Calculated properties

α-Fe2O3 [R-3c] by r2SCAN+U+rVV10 → volume of the unit cell (hexagonal axes) 302.1 Å³, number of atoms in the cell 30
Hf$_2$Ni [C2/m] by DFT-r2SCAN → cell volume V 217.8 Å³, number of atoms in the cell 12